Simulation summary

Compound & Space group & System & measured & Method & Remark & Result \\
\hline
La4Rh3 on InAs(001) & - & - & - & r²SCAN with HSE06 band edges & this method failed its lab check & electron barrier -0.85 eV; hole barrier 1.09 eV \\
YAg$_6$In$_6$ & Immm & - & - & r2SCAN & - & nearest neighbours (Ag–Ag) 2.84 Å; nearest neighbours (Ag–In) 2.87 Å; nearest neighbours (In–In) 2.95 Å; nearest neighbours (Y–In) 3.31 Å \\
Ru2GaGe & P4/mmm & - & - & r2SCAN & - & mean Bader basin volume (Ru) 15.7 Å³; mean Bader basin volume (Ga) 11.0 Å³; mean Bader basin volume (Ge) 11.8 Å³ \\
Na$_2$BeGeO$_4$ & P2$_1$/c & - & - & HSE06 & - & calculated least direct gap 5.76 eV; calculated band gap with spin-orbit coupling 5.74 eV \\
tavorite LiFe(PO$_4$)(OH) & - & - & - & r²SCAN+U & - & elastic constant (C45) 4.0 GPa; elastic constant (C46) 9.6 GPa; elastic constant (C56) 7.2 GPa \\
WPt$_3$ & Pmmn & - & - & r2SCAN & - & states at the Fermi level 0.60 per eV per atom \\
VOF$_2$ & P1 & - & VOF2 (phase not stated): density 3.396 g/cm³ (293 K, pycnometry) & r²SCAN+U & - & energy above hull 26 meV/atom; density 3.49 g/cm³ \\
Zr$_2$Co$_2$Ir$_2$ZnAl & P$\bar{4}$m2 & - & - & r2SCAN & - & formation energy -0.66 eV/atom \\
ZnPt$_3$O$_8$ & R$\bar{3}$m & - & - & r²SCAN+rVV10 & - & absorption of a small sphere in water (400 to 700 nm) 6.1 μm²/μm³; absorption of a small sphere in water (700 to 1350 nm) 7.0 μm²/μm³ \\
Al4CO4 & Cmc21 & +1% biaxial strain in the (001) plane & - & r2SCAN & - & longest distance from C to its first shell of neighbours 1.963 Å; strain normal to the (001) plane -0.858 % \\
GeSi$_2$ & P$\bar{3}$m1 & -3% biaxial strain in the (0001) plane & - & PBEsol & - & lowest optical phonon at the zone centre (negative if imaginary) 70.87 cm⁻¹; mean lattice thermal conductivity at 300 K 61.10 W/(m K); lattice thermal conductivity across the c axis at 300 K 66.66 W/(m K); lattice thermal conductivity along the c axis at 300 K 49.99 W/(m K); mean lattice thermal conductivity at 300 K with a single isotope of each element 69.69 W/(m K) \\
MgMn$_5$Br$_{12}$ & C2/m & - & - & r²SCAN+U+rVV10 & - & field gradient Vzz (Mg) 0.092 ×10²¹ V/m²; field gradient's asymmetry (Mg) 0.01; quadrupole coupling size (Mg) 0.443 MHz; highest NQR line (Mg) 0.133 MHz \\
RbPa$_2$S$_5$ & Immm & - & - & r²SCAN+rVV10 & - & volume 25.3 Å³/atom \\
PdTi$_6$S$_{12}$ & C2/m & - & - & r2SCAN & - & shear modulus 31.0 GPa; Young's modulus 77.8 GPa; Poisson ratio 0.25; density 3.59 g/cm³; hydrostatic bulk modulus 47.0 GPa; universal anisotropy index 2.6 \\
tetragonal TaO$_2$(100) covered by hexagonal MoC(11$\bar{2}$0) & - & - & - & r²SCAN+rVV10 & - & work of separation 5.06 J/m²; shortest distance across 2.14 Å; contact potential -0.0526 eV \\
Sc6PtZn5 & Cmmm & - & - & r2SCAN & - & unscreened plasma energy of free electrons 3.44 eV; least unscreened plasma energy over polarisations 2.72 eV; lowest plasmon 13.33 eV; plasmonic quality −ε1/ε2 at 633 nm 0.01; sunlight absorbed by an opaque piece 47 %; daylight through a 10 nm film 32 % \\
cubic SrTiO$_3$ & - & neutral vacant titanium site (Va$_{\mathrm{Ti}}$), Ti-rich & - & r2SCAN & - & unrelaxed formation energy 17.70 eV; change of net moment 2 μB \\
SrCaCoF7 & Pnma & - & - & r²SCAN+U & - & calculated band gap 2.75 eV \\
1L SnS$_2$/Nb(110) & - & - & - & r²SCAN+rVV10 & the sheet didn't stay whole & unrelaxed work of separation 8.414 J/m²; spacing 1.731 Å; work function of the contact 4.678 eV; change of vacuum level on adding the sheet 1.520 eV \\
Hf$_2$TiNi$_2$Pd$_2$As$_4$ & Pm & - & - & r2SCAN & - & resistivity times mean free path along worst axis 177 ×10⁻¹⁶ Ω m² \\
W$_{0.65}$Zr$_{0.35}$S$_2$ & R3m & random solid solution & - & r²SCAN+rVV10 & - & mixing energy 78.2 meV/atom; interaction parameter 1.031 eV per shared site; net spin moment 0.00 μB/atom; density 6.12 g/cm³; volume above Vegard's law -0.8 % \\
monolayer PtSeS stacked on monolayer Mo$_{0.25}$W$_{0.75}$Te$_2$ & - & - & - & HSE06 with r²SCAN's spin-orbit shift & - & calculated lower sheet's gap 1.22 eV; calculated upper sheet's gap 2.11 eV \\
GdScSb & P4/nmm & (001) face, 8.2 Å film & - & PBEsol+SOC & - & work function 2.49 eV \\
Al$_5$S$_8$ & F$\bar{4}$3m & - & - & HSE06 & - & sizes of the largest moments within atomic spheres (S) 0.16 μB \\